DFT results

Task: estimate the r²SCAN result for Zr3Rh2PdZnIn2 (Amm2).
Answer: field gradient Vzz (Zn) 1.72 ×10²¹ V/m², field gradient's asymmetry (Zn) 0.57, quadrupole coupling size (Zn) 5.08 MHz, highest NQR line (Zn) 1.44 MHz, field gradient Vzz (In) 7.47 ×10²¹ V/m² and field gradient's asymmetry (In) 0.70

Q: What does r2SCAN+rVV10 give for SrCeP2 (R-3m)?
A: The field gradient Vzz (Sr) is -2.30 ×10²¹ V/m², the field gradient's asymmetry (Sr) is 0.00, the quadrupole coupling size (Sr) is 17.0 MHz, the highest NQR line (Sr) is 2.83 MHz, the field gradient Vzz (Ce) is 5.89 ×10²¹ V/m² and the field gradient's asymmetry (Ce) is 0.00.

Task: estimate the r2SCAN+rVV10 result for Ba6Sb2I3Cl (C2/m).
Answer: field gradient Vzz (Sb) -3.42 ×10²¹ V/m², field gradient's asymmetry (Sb) 0.60, quadrupole coupling size (Sb) 45.0 MHz, highest NQR line (Sb) 12.7 MHz, field gradient Vzz (Cl) -1.85 ×10²¹ V/m² and field gradient's asymmetry (Cl) 0.06

Q: What does r²SCAN give for ZnSn(BO3)2 (R-3)?
A: The field gradient Vzz (Zn) is -1.72 ×10²¹ V/m², the field gradient's asymmetry (Zn) is 0.00, the quadrupole coupling size (Zn) is 5.07 MHz, the highest NQR line (Zn) is 1.52 MHz, the field gradient Vzz (Sn) is -2.54 ×10²¹ V/m² and the field gradient's asymmetry (Sn) is 0.00.

Q: What does r2SCAN+rVV10 give for Rb4ScPu3S8 (R-3m)?
A: The field gradient Vzz (Sc) is 0.49 ×10²¹ V/m², the field gradient's asymmetry (Sc) is 0.00, the quadrupole coupling size (Sc) is 2.60 MHz and the highest NQR line (Sc) is 0.557 MHz.

Q: What does r²SCAN give for YIr2PdB (P4/mmm)?
A: The field gradient Vzz (Y) is -4.09 ×10²¹ V/m², the field gradient's asymmetry (Y) is 0.00, the field gradient Vzz (Pd) is -4.01 ×10²¹ V/m², the field gradient's asymmetry (Pd) is 0.00, the quadrupole coupling size (Pd) is 64.0 MHz and the highest NQR line (Pd) is 19.2 MHz.

Task: estimate the r2SCAN+rVV10 result for Sr2TeS (P6_3/mmc).
Answer: field gradient Vzz (S) -1.15 ×10²¹ V/m², field gradient's asymmetry (S) 0.00, quadrupole coupling size (S) 1.93 MHz and highest NQR line (S) 0.964 MHz

Q: What does r²SCAN give for Sr2ZnSbO6 (I4/m)?
A: The field gradient Vzz (Sr) is -3.38 ×10²¹ V/m², the field gradient's asymmetry (Sr) is 0.00, the quadrupole coupling size (Sr) is 24.9 MHz, the highest NQR line (Sr) is 4.15 MHz, the field gradient Vzz (Zn) is 0.31 ×10²¹ V/m² and the field gradient's asymmetry (Zn) is 0.00.

Task: estimate the r²SCAN result for Ag3ZnCl6 (Cmc2_1).
Answer: field gradient Vzz (Zn) -3.23 ×10²¹ V/m², field gradient's asymmetry (Zn) 0.59, quadrupole coupling size (Zn) 9.52 MHz and highest NQR line (Zn) 2.70 MHz

Q: What does r²SCAN give for Pt3In2As (Cmcm)?
A: The field gradient Vzz (In) is -8.97 ×10²¹ V/m², the field gradient's asymmetry (In) is 0.42, the quadrupole coupling size (In) is 167 MHz, the highest NQR line (In) is 27.5 MHz, the field gradient Vzz (As) is 5.18 ×10²¹ V/m² and the field gradient's asymmetry (As) is 0.65.

Task: estimate the r²SCAN result for YPt2ZnGa (I-4m2).
Answer: field gradient Vzz (Y) 9.96 ×10²¹ V/m², field gradient's asymmetry (Y) 0.00, field gradient Vzz (Zn) -1.82 ×10²¹ V/m², field gradient's asymmetry (Zn) 0.00, quadrupole coupling size (Zn) 5.38 MHz and highest NQR line (Zn) 1.61 MHz

Q: What does r²SCAN give for HfCo2P2 (I4/mmm)?
A: The field gradient Vzz (Hf) is -7.86 ×10²¹ V/m², the field gradient's asymmetry (Hf) is 0.00, the quadrupole coupling size (Hf) is 640 MHz, the highest NQR line (Hf) is 137 MHz, the field gradient Vzz (Co) is -1.57 ×10²¹ V/m² and the field gradient's asymmetry (Co) is 0.00.